{"formula": "Cu6SbVTe8", "sg": "P-4m2", "xc": "MACE-MPA-0 (machine-learned potential)", "unit cell volume (16 atoms) [Å³]": 413.5}
{"formula": "Zr3ScN5", "sg": "Cm", "xc": "DFT (r2SCAN)", "cell volume (Z = 2) [Å³]": 240.3}
{"formula": "PdS", "sg": "P6_3/mmc", "xc": "hybrid DFT (HSE06)", "unit cell volume [Å³]": 63.84, "number of atoms in the cell": 4, "volume per atom [Å³]": 15.96}
{"formula": "Os2Ge3", "sg": "P-4c2", "xc": "MACE-MPA-0 (machine-learned potential)", "unit cell volume (Z = 4) [Å³]": 314.5}
{"formula": "In3GaN2As2", "sg": "Cm", "xc": "DFT (PBEsol)", "cell volume [Å³]": 314.2, "number of formula units Z": 2}
{"formula": "ordered W0.5Mo0.5N", "sg": "P-6m2", "xc": "DFT (PBE)", "unit cell volume [Å³]": 41.12, "number of atoms in the cell": 4}
{"formula": "Zn2HgBeMg2Te6", "sg": "C2", "xc": "DFT (PBEsol)", "unit cell volume (24 atoms) [Å³]": 707.7}
{"formula": "MgCd3STe3", "sg": "P3m1", "xc": "MACE-MPA-0 (machine-learned potential)", "volume of the unit cell (8 atoms) [Å³]": 267.0}
{"formula": "L12 Pt3Sn", "sg": "Pm-3m", "xc": "SCAN", "volume of the unit cell (4 atoms) [Å³]": 63.15, "volume per atom [Å³]": 15.79}
{"formula": "Cr2Lu2C3", "sg": "C2/m", "xc": "DFT (PBEsol)", "unit cell volume (14 atoms) [Å³]": 173.0}
{"formula": "AlGa3N2P2", "sg": "P3m1", "xc": "PET-OMat-S (machine-learned potential)", "conventional cell volume [Å³]": 128.2, "number of atoms in the cell": 8}
{"formula": "MgZr2Rh3", "sg": "P4/mmm", "xc": "PET-OMat-S (machine-learned potential)", "unit cell volume (Z = 1) [Å³]": 103.0}
{"formula": "GaIn2Ni3", "sg": "P-6m2", "xc": "DFT (PBEsol)", "unit cell volume (6 atoms) [Å³]": 94.44}
{"formula": "CsRbSn2O3", "sg": "C2", "xc": "MACE-MPA-0 (machine-learned potential)", "volume of the unit cell (Z = 4) [Å³]": 757.7, "volume per atom [Å³]": 27.06}
{"formula": "Cd2SPo", "sg": "I-42d", "xc": "WC", "volume of the unit cell [Å³]": 489.4, "number of formula units Z": 4}
{"formula": "zinc-blende GaAs", "sg": "F-43m", "xc": "PET-MAD-S 1.6 (machine-learned potential)", "unit cell volume (8 atoms) [Å³]": 182.6}
{"formula": "CrKNa2F6", "sg": "Fm-3m", "xc": "SevenNet-l3i5 (machine-learned potential)", "volume of the conventional unit cell (Z = 4) [Å³]": 679.0}
{"formula": "CdB2O4", "sg": "P6_3", "xc": "DFT (r2SCAN)", "cell volume V (Z = 8) [Å³]": 489.4}
{"formula": "Co4GeSi3", "sg": "R3", "xc": "GFN1-xTB (tight binding)", "cell volume V (hexagonal axes) [Å³]": 278.1, "number of formula units Z": 3}
{"formula": "CsAgC2", "sg": "P4/mmm", "xc": "r²SCAN+rVV10", "unit cell volume [Å³]": 118.1, "number of formula units Z": 1}
{"formula": "PbSnCu4Se6", "sg": "Cm", "xc": "DFT-LDA", "unit-cell volume (24 atoms) [Å³]": 544.4}
{"formula": "Be2LiNaP2", "sg": "P-3m1", "xc": "DFT (r2SCAN)", "cell volume V [Å³]": 93.82, "number of formula units Z": 1, "volume per atom [Å³]": 15.64}
{"formula": "Nb4V2C3", "sg": "P-3m1", "xc": "PET-OMat-S (machine-learned potential)", "unit cell volume [Å³]": 118.6, "number of formula units Z": 1}
{"formula": "Pb5STe4", "sg": "R-3m", "xc": "DFT (PBEsol)", "unit-cell volume (hexagonal axes) [Å³]": 951.2, "number of formula units Z": 3, "volume per atom [Å³]": 31.71}